crystal	symmetry	functional	result
ZrPd3In2	P4/mmm	r2SCAN	plasma frequency 4.64 eV; rms Fermi velocity 7.51 ×10⁵ m/s; resistivity times mean free path 17.8 ×10⁻¹⁶ Ω m²; lowest plasma frequency 2.69 eV; highest plasma frequency 5.36 eV; resistivity times mean free path along best axis 13.4 ×10⁻¹⁶ Ω m²
ThTc2Si2	I4/mmm	r2SCAN	plasma frequency 4.40 eV; rms Fermi velocity 3.83 ×10⁵ m/s; resistivity times mean free path 10.7 ×10⁻¹⁶ Ω m²; lowest plasma frequency 4.01 eV; highest plasma frequency 5.10 eV; resistivity times mean free path along best axis 7.90 ×10⁻¹⁶ Ω m²
ZrNiAl2	Pnma	r2SCAN	plasma frequency 2.49 eV; rms Fermi velocity 3.61 ×10⁵ m/s; resistivity times mean free path 30.8 ×10⁻¹⁶ Ω m²; lowest plasma frequency 2.07 eV; highest plasma frequency 2.81 eV; resistivity times mean free path along best axis 25.0 ×10⁻¹⁶ Ω m²
ZrAs2Se	P4mm	r2SCAN+rVV10	plasma frequency 4.40 eV; rms Fermi velocity 10.6 ×10⁵ m/s; resistivity times mean free path 29.4 ×10⁻¹⁶ Ω m²; lowest plasma frequency 0.38 eV; highest plasma frequency 5.38 eV; resistivity times mean free path along best axis 19.7 ×10⁻¹⁶ Ω m²
Sc6CrGa2	P-62m	r2SCAN	plasma frequency 2.73 eV; rms Fermi velocity 3.10 ×10⁵ m/s; resistivity times mean free path 23.5 ×10⁻¹⁶ Ω m²; lowest plasma frequency 1.26 eV; highest plasma frequency 4.38 eV; resistivity times mean free path along best axis 10.3 ×10⁻¹⁶ Ω m²
Pd4Cu5Al	P-1	r2SCAN	plasma frequency 5.92 eV; rms Fermi velocity 8.20 ×10⁵ m/s; resistivity times mean free path 11.9 ×10⁻¹⁶ Ω m²; lowest plasma frequency 5.18 eV; highest plasma frequency 6.91 eV; resistivity times mean free path along best axis 8.95 ×10⁻¹⁶ Ω m²
LaNi2ZnAl4	Immm	r2SCAN	plasma frequency 4.64 eV; rms Fermi velocity 6.16 ×10⁵ m/s; resistivity times mean free path 15.4 ×10⁻¹⁶ Ω m²; lowest plasma frequency 3.98 eV; highest plasma frequency 5.26 eV; resistivity times mean free path along best axis 12.2 ×10⁻¹⁶ Ω m²
Mg2Pd8Si	Immm	r2SCAN	plasma frequency 4.41 eV; rms Fermi velocity 6.44 ×10⁵ m/s; resistivity times mean free path 17.0 ×10⁻¹⁶ Ω m²; lowest plasma frequency 4.06 eV; highest plasma frequency 4.76 eV; resistivity times mean free path along best axis 14.9 ×10⁻¹⁶ Ω m²
BaCuSn2	Cmcm	r2SCAN	plasma frequency 4.07 eV; rms Fermi velocity 6.49 ×10⁵ m/s; resistivity times mean free path 20.6 ×10⁻¹⁶ Ω m²; lowest plasma frequency 2.64 eV; highest plasma frequency 4.78 eV; resistivity times mean free path along best axis 15.3 ×10⁻¹⁶ Ω m²
InAs3	R-3m	r2SCAN	plasma frequency 2.60 eV; rms Fermi velocity 5.51 ×10⁵ m/s; resistivity times mean free path 46.1 ×10⁻¹⁶ Ω m²; lowest plasma frequency 2.31 eV; highest plasma frequency 2.73 eV; resistivity times mean free path along best axis 40.9 ×10⁻¹⁶ Ω m²
Hf3Ga3Al2	Cmcm	r2SCAN	plasma frequency 2.81 eV; rms Fermi velocity 4.34 ×10⁵ m/s; resistivity times mean free path 29.1 ×10⁻¹⁶ Ω m²; lowest plasma frequency 2.55 eV; highest plasma frequency 3.03 eV; resistivity times mean free path along best axis 25.7 ×10⁻¹⁶ Ω m²
Cu2Co3PdSe8	R3m	r2SCAN	plasma frequency 2.80 eV; rms Fermi velocity 3.29 ×10⁵ m/s; resistivity times mean free path 21.8 ×10⁻¹⁶ Ω m²; lowest plasma frequency 2.73 eV; highest plasma frequency 2.94 eV; resistivity times mean free path along best axis 20.8 ×10⁻¹⁶ Ω m²
CsKReS4	P21/m	r2SCAN+rVV10	plasma frequency 0.69 eV; rms Fermi velocity 1.19 ×10⁵ m/s; resistivity times mean free path 134 ×10⁻¹⁶ Ω m²; lowest plasma frequency 0.50 eV; highest plasma frequency 0.89 eV; resistivity times mean free path along best axis 86.1 ×10⁻¹⁶ Ω m²
CrSn2O5	P-1	r2SCAN+U	plasma frequency 0.97 eV; rms Fermi velocity 1.53 ×10⁵ m/s; resistivity times mean free path 123 ×10⁻¹⁶ Ω m²; lowest plasma frequency 0.72 eV; highest plasma frequency 1.32 eV; resistivity times mean free path along best axis 70.9 ×10⁻¹⁶ Ω m²
Ca2Pd3Sb	R-3m	r2SCAN	plasma frequency 4.69 eV; rms Fermi velocity 6.44 ×10⁵ m/s; resistivity times mean free path 15.6 ×10⁻¹⁶ Ω m²; lowest plasma frequency 3.92 eV; highest plasma frequency 5.93 eV; resistivity times mean free path along best axis 10.7 ×10⁻¹⁶ Ω m²
Ca3PtO6	R-3	r2SCAN	plasma frequency 1.11 eV; rms Fermi velocity 1.04 ×10⁵ m/s; resistivity times mean free path 44.3 ×10⁻¹⁶ Ω m²; lowest plasma frequency 0.92 eV; highest plasma frequency 1.19 eV; resistivity times mean free path along best axis 38.6 ×10⁻¹⁶ Ω m²
fcc TbH3	-	r2SCAN	plasma frequency 1.48 eV; rms Fermi velocity 3.29 ×10⁵ m/s; resistivity times mean free path 88.8 ×10⁻¹⁶ Ω m²
Sc2GeSe	Pmmn	r2SCAN	plasma frequency 2.11 eV; rms Fermi velocity 5.04 ×10⁵ m/s; resistivity times mean free path 58.3 ×10⁻¹⁶ Ω m²; lowest plasma frequency 1.87 eV; highest plasma frequency 2.24 eV; resistivity times mean free path along best axis 53.7 ×10⁻¹⁶ Ω m²
ErCoSi2	Cmcm	r2SCAN	plasma frequency 4.78 eV; rms Fermi velocity 5.68 ×10⁵ m/s; resistivity times mean free path 12.6 ×10⁻¹⁶ Ω m²; lowest plasma frequency 2.76 eV; highest plasma frequency 5.91 eV; resistivity times mean free path along best axis 8.43 ×10⁻¹⁶ Ω m²
Hg4Te3S	R3m	r2SCAN+rVV10	plasma frequency 0.29 eV; rms Fermi velocity 2.06 ×10⁵ m/s; lowest plasma frequency 0.19 eV; highest plasma frequency 0.33 eV
CoNiAl2	P4/mmm	r2SCAN	plasma frequency 6.12 eV; rms Fermi velocity 7.12 ×10⁵ m/s; resistivity times mean free path 9.69 ×10⁻¹⁶ Ω m²; lowest plasma frequency 5.56 eV; highest plasma frequency 6.37 eV; resistivity times mean free path along best axis 8.87 ×10⁻¹⁶ Ω m²
RuPtGa2	P4/mmm	r2SCAN	plasma frequency 5.57 eV; rms Fermi velocity 8.43 ×10⁵ m/s; resistivity times mean free path 13.9 ×10⁻¹⁶ Ω m²; lowest plasma frequency 4.97 eV; highest plasma frequency 5.84 eV; resistivity times mean free path along best axis 12.0 ×10⁻¹⁶ Ω m²
TiCoRhGe	F-43m	r2SCAN	plasma frequency 0.95 eV; rms Fermi velocity 1.85 ×10⁵ m/s; resistivity times mean free path 109 ×10⁻¹⁶ Ω m²; spin polarisation of current 100 %
Ba3TiNb2O9	P-3m1	r2SCAN+U	plasma frequency 3.12 eV; rms Fermi velocity 4.76 ×10⁵ m/s; resistivity times mean free path 24.8 ×10⁻¹⁶ Ω m²; lowest plasma frequency 2.99 eV; highest plasma frequency 3.35 eV; resistivity times mean free path along best axis 21.6 ×10⁻¹⁶ Ω m²
La2PdZn3	Pmm2	r2SCAN	plasma frequency 3.60 eV; rms Fermi velocity 4.03 ×10⁵ m/s; resistivity times mean free path 17.0 ×10⁻¹⁶ Ω m²; lowest plasma frequency 2.98 eV; highest plasma frequency 3.96 eV; resistivity times mean free path along best axis 14.6 ×10⁻¹⁶ Ω m²
In12GeBi3	P4/mmm	r2SCAN	plasma frequency 7.19 eV; rms Fermi velocity 11.0 ×10⁵ m/s; resistivity times mean free path 11.1 ×10⁻¹⁶ Ω m²; lowest plasma frequency 7.09 eV; highest plasma frequency 7.38 eV; resistivity times mean free path along best axis 11.1 ×10⁻¹⁶ Ω m²
La4ZnSe2S	P2/m	r2SCAN+rVV10	plasma frequency 2.34 eV; rms Fermi velocity 3.53 ×10⁵ m/s; resistivity times mean free path 33.7 ×10⁻¹⁶ Ω m²; lowest plasma frequency 1.97 eV; highest plasma frequency 2.88 eV; resistivity times mean free path along best axis 23.8 ×10⁻¹⁶ Ω m²
Ti3TaSe8	R-3m	r2SCAN+rVV10	plasma frequency 2.73 eV; rms Fermi velocity 3.96 ×10⁵ m/s; resistivity times mean free path 27.7 ×10⁻¹⁶ Ω m²; lowest plasma frequency 1.09 eV; highest plasma frequency 3.25 eV; resistivity times mean free path along best axis 19.8 ×10⁻¹⁶ Ω m²
BaSnSb	P-6m2	r2SCAN+rVV10	plasma frequency 4.00 eV; rms Fermi velocity 7.08 ×10⁵ m/s; resistivity times mean free path 23.0 ×10⁻¹⁶ Ω m²; lowest plasma frequency 3.98 eV; highest plasma frequency 4.05 eV; resistivity times mean free path along best axis 22.3 ×10⁻¹⁶ Ω m²
Sc2PTe	P6_3/mmc	r2SCAN	plasma frequency 3.33 eV; rms Fermi velocity 4.30 ×10⁵ m/s; resistivity times mean free path 19.5 ×10⁻¹⁶ Ω m²; lowest plasma frequency 0.91 eV; highest plasma frequency 4.03 eV; resistivity times mean free path along best axis 13.4 ×10⁻¹⁶ Ω m²
ScMgCu4Zn2	P4/mmm	r2SCAN	plasma frequency 5.87 eV; rms Fermi velocity 6.94 ×10⁵ m/s; resistivity times mean free path 10.3 ×10⁻¹⁶ Ω m²; lowest plasma frequency 5.79 eV; highest plasma frequency 5.91 eV; resistivity times mean free path along best axis 10.3 ×10⁻¹⁶ Ω m²
Hf3TaNi12	P4/mmm	r2SCAN	plasma frequency 2.08 eV; rms Fermi velocity 1.63 ×10⁵ m/s; resistivity times mean free path 24.7 ×10⁻¹⁶ Ω m²; lowest plasma frequency 1.53 eV; highest plasma frequency 2.30 eV; resistivity times mean free path along best axis 19.9 ×10⁻¹⁶ Ω m²